2D heterostructure HfSSe/MoS₂
functional: r2SCAN+rVV10 with HSE06 band edges
CBO (HfSSe − MoS₂): -0.621 eV

2D heterostructure MoS₂/phosphorene
functional: r2SCAN+rVV10 with HSE06 band edges
CBO (MoS₂ − phosphorene): -0.301 eV

2D heterostructure Ca(OH)₂/MoSi₂N₄
functional: r2SCAN+rVV10 with HSE06 band edges
CBO (Ca(OH)₂ − MoSi₂N₄): 2.63 eV

2D heterostructure WSe₂/WSTe
functional: r2SCAN+rVV10 with HSE06 band edges
CBO (WSe₂ − WSTe): -0.498 eV

PtTeS on In2Se3-tet
functional: r2SCAN+rVV10 with HSE06 band edges
remark: unreliable, as it has next to no gap
CBO (PtTeS − In₂Se₃-tet): -1.09 eV